First-principles data

Crystal; Symmetry; System; Theory; Result
ordered Ga₀.₇₅Al₀.₂₅N; No. 42; neutral interstitial O, 32-atom cell, from the pure elements; r²SCAN+D3(BJ); formation energy 1.68 eV
Ti₂Pd₂InAl; No. 187; -; DFT (r2SCAN); "average QTAIM charge of Ti 1.18 e; average QTAIM charge of Pd -1.69 e; average QTAIM charge of In 0.03 e; average QTAIM charge of Al 0.99 e"